{"formula": "La8Ir3", "sg": "R-3", "xc": "r2SCAN", "states at the Fermi level per eV per atom of its element (La 5d)": 1.08, "states at the Fermi level per eV per atom of its element (La 4f)": 0.10, "states at the Fermi level per eV per atom of its element (Ir 5d)": 0.20}
{"formula": "U20Si16C3", "sg": "P6/mmm", "xc": "r2SCAN", "net spin moment (with spin-orbit coupling) [μB per formula unit]": 29.97}
{"formula": "YHfRh", "sg": "C2/m, monoclinic", "xc": "r2SCAN", "electrons per atom (filled shells, Y 4d)": 2.0, "band centre from the Fermi level (filled shells, Y 4d) [eV]": -1.91, "electrons per atom (filled shells, Hf 5d)": 2.9, "band centre from the Fermi level (filled shells, Hf 5d) [eV]": -2.14, "electrons per atom (filled shells, Rh 4d)": 8.3, "band centre from the Fermi level (filled shells, Rh 4d) [eV]": -3.12}
{"formula": "1T-iridium ditelluride", "xc": "r2SCAN+D4", "barrier to sliding [meV/Å²]": 14.41, "barrier to sliding, at the harder gap if there are two [meV/Å²]": 14.41}
{"formula": "NaHf2(AsO4)3", "sg": "R-3c", "case": "Na vacancy, in the growth that favours it most", "xc": "r2SCAN with HSE06 band edges", "remark": "further charges may be stable", "formation energy with Fermi level in mid gap [eV]": -0.07}
{"formula": "Sr2Ga7Sn", "sg": "P-4m2, tetragonal", "xc": "r2SCAN", "permittivity at 633 nm (ε1)": 2.6, "permittivity at 633 nm (ε2)": 27}
{"formula": "Sr2AgPbCl8", "sg": "P-1", "xc": "r2SCAN+rVV10", "energy above hull [meV/atom]": 53, "cohesive energy [eV/atom]": 3.64, "density [g/cm³]": 3.93, "formation energy with spin-orbit coupling [eV/atom]": -1.895}
{"formula": "AgMnSe2", "sg": "R3m, rhombohedral", "case": "(11-20) facet, 7.3 Å thick layer", "xc": "HSE06", "remark": "not the ground state", "surface ionization energy [eV]": 5.4}
{"formula": "CsSn", "sg": "I4_1/acd, tetragonal", "xc": "r2SCAN", "bulk modulus [GPa]": 12}
{"formula": "BeO", "sg": "P42/mnm", "case": "self-trapped hole", "xc": "r2SCAN", "trapping energy [eV]": 0.71, "level above valence band [eV]": 2.76, "distortion energy [eV]": 2.05, "hopping barrier [eV]": 0.34}
{"formula": "BaAgTeF", "sg": "P4/nmm, tetragonal", "case": "n-type conduction", "xc": "r2SCAN + SOC", "Seebeck coefficient at 900 K (doping 1e+18 per cm³) [μV/K]": -541, "Seebeck coefficient at 900 K (doping 1e+19 per cm³) [μV/K]": -347, "Seebeck coefficient at 900 K (doping 1e+20 per cm³) [μV/K]": -189, "Seebeck coefficient at 900 K (doping 1e+21 per cm³) [μV/K]": -114}
{"formula": "MgPd5In4", "sg": "P4/mmm", "xc": "r2SCAN", "volume [Å³/atom]": 17}